Computed values

| formula | space group | method | remark | energy of formation [eV per atom] |
|---|---|---|---|---|
| Y4N2SSe2 | C2/m | HSE06 | doubtful: it includes the strain energy of another functional's geometry | -2.12 |
| Ca-Zn-Pb compound CaZnPb | P63mc | r2SCAN | - | -0.49 |